Calculated properties

When elemental tantalum [Im-3m, no. 229] is calculated with AM05+SOC, the volume of the unit cell is 35.18 Å³ and the number of atoms in the cell is 2. We ran DFT (r2SCAN) on vacancy-ordered double perovskite rubidium hexachlorotitanate(IV) [Fm-3m, no. 225] and found that its volume of the conventional unit cell is 993.8 Å³, its number of atoms in the cell is 36 and its volume per atom is 27.61 Å³. We ran DFT (r2SCAN) on Na5Al2 [R-3m] and found that its volume of the conventional unit cell (hexagonal axes) is 562.7 Å³ and its number of atoms in the cell is 21. We ran PET-MAD-S 1.6 (machine-learned potential) on Sn₂GeSi [Pmm2, no. 25] and found that its unit cell volume is 111.9 Å³, its number of atoms in the cell is 4 and its volume per atom is 27.99 Å³. We ran HISS on Lu₂SiSe [R-3m, no. 166] and found that its unit-cell volume (hexagonal axes) is 280.5 Å³ and its number of formula units Z is 3. When WC-type molybdenum monophosphide is calculated with PET-MAD-S 1.6 (machine-learned potential), the unit-cell volume is 28.86 Å³, the number of formula units Z is 1 and the volume per atom is 14.43 Å³. We ran DFT-PBEsol on CrMnPSb [P3m1] and found that its conventional cell volume (4 atoms) is 62.51 Å³. We ran PET-OMat-S (machine-learned potential) on ZnCuSi₂ [Pmn2₁, no. 31] and found that its volume of the unit cell is 121.2 Å³, its number of formula units Z is 2 and its volume per atom is 15.15 Å³. When VMoN [P4/nmm, no. 129] is calculated with vdW-DF2, the volume of the conventional unit cell is 71.22 Å³ and the number of formula units Z is 2. When cobaltite (cobalt arsenide sulfide) is calculated with SCAN0, the unit cell volume is 170.7 Å³, the number of formula units Z is 4 and the volume per atom is 14.22 Å³. We ran DFT (r2SCAN) on Ti₄SiC₂ [Cmcm, no. 63] and found that its cell volume (Z = 4) is 355.6 Å³. When AuInSe2 [I-42m] is calculated with r2SCAN+rVV10, the unit cell volume (Z = 4) is 444.3 Å³. When ZrNbGa [P4/nmm, no. 129] is calculated with PET-MAD-S 1.6 (machine-learned potential), the unit cell volume (6 atoms) is 115.2 Å³. We ran DFT (LDA) on Sc2O3 [P42/mcm] and found that its volume of the conventional unit cell is 124.8 Å³ and its number of formula units Z is 2. We ran DFT-PBEsol on Sr₄CaTe₅ [I4/mmm, no. 139] and found that its volume of the conventional unit cell (20 atoms) is 702.4 Å³. We ran DFT (r2SCAN) on barium selenate [Pnma, no. 62] and found that its conventional cell volume (24 atoms) is 380.2 Å³ and its volume per atom is 15.84 Å³.